SrMgZn2 [R3m] by r2SCAN+D3(BJ) -> unit-cell volume (hexagonal axes, 12 atoms) 296.9 Å³